DFT results

formula, space group, case, expt., theory, VBM depth below vacuum [eV]
GeTe₂, "I4̄2d, #122", "(110) slab, 20.5 Å thick layer", -, SCAN+rVV10, 5.01
bowieite (Rh₂S₃), -, "(010) slab, outermost layer S, subsurface 2 S, from the bulk band edges", -, r²SCAN, 5.84
Sr₃Ga₃N₅, "P1̄, #2", "(100) slab, outermost layer N, subsurface 2 Sr, from the bulk band edges", -, HSE06, 3.61
6H hexagonal perovskite Ba₃Cr₂MoO₉, -, "(101̄0) slab, outermost layer 2 O, subsurface Ba₂Cr₂O₂, from the bulk band edges", -, HSE06, 5.17
baddeleyite TiO₂, -, "(010) slab, 7.3 Å thick layer", "TiO2 (anatase, I41/amd): surface ionisation energy = 7.3 eV (valence band maximum relative to vacuum)", SCAN, 6.01
BaMgBiH, P4/nmm, "(101) surface, 8.4 Å film", -, HSE06, 4.56
Na2NiAlO4, Imma, (110) surface, -, r²SCAN, 4.29
C₈H₇CoN₃O₂S₂, "P1̄, #2", "(011) slab, outermost layer S, subsurface C, from the bulk band edges", -, r2SCAN+rVV10, 5.68
Zn₂(BO₃)(OH), "P2₁, #4", "(101̄) slab, outermost layer OH, subsurface Zn, from the bulk band edges", -, HSE06, 6.50
Cd₃Tl₂Sb₃, "C2/m, #12", "(100) slab, outermost layer TlSb, subsurface Tl, from the bulk band edges", -, HSE06, 4.08
In₂TiF₆, "C2/m, #12", "(010) slab, 3.8 Å thick layer", -, GGA-PBEsol, 6.80
LiAs, P21/c, "(001) surface, 9.4 Å film", -, EV93, 3.66
HgCdSeS, R3m, "(11-20) surface, ending in HgCdSeS over HgCdSeS, from the bulk band edges", -, HSE06, 5.84
Sb₃O₄Cl, "P2/c, #13", "(110) slab, outermost layer Sb, subsurface O, from the bulk band edges", -, r²SCAN, 5.88
Li3AlH6, R-3, "(11-20) surface, ending in half a plane of Li over 2 H, from the bulk band edges", -, r²SCAN, 4.80
Rb₃H₆TeO₆Cl₃, "R3̄c, #167", "(022̄1) slab, outermost layer H, subsurface O, H (out of HCl), HO₂ (out of RbHO₂) and Te, from the bulk band edges", -, HSE06, 7.46
AgGaTeS, "Cc, #9", (010) slab, -, r2SCAN+rVV10, 5.67
Te2SO7, Pmn21, "(100) surface, ending in O over Te, from the bulk band edges", -, r2SCAN+rVV10, 7.08
UO₃, "I4₁/amd, #141", (001) slab, -, r²SCAN, 8.19
PoO2, Fm-3m, (311) surface, -, r²SCAN, 5.56
PbTi₂O₆, "C2/m, #12", "(101̄) slab, outermost layer O, subsurface O and Ti, from the bulk band edges", -, r²SCAN, 7.55
CuAu-ordered CuInS₂, -, "(001) slab, outermost layer a half layer of Cu, subsurface S, from the bulk band edges", CuInS2 (I-42d): surface ionisation energy = 5.05 eV, HSE06, 5.51
Zn₂TeS, "P4̄m2, #115", (112) slab, -, r2SCAN+rVV10, 5.66
Sr₃SbP, "Pnma, #62", "(100) slab, outermost layer 2 Sr, subsurface Sb, from the bulk band edges", -, HSE06, 2.63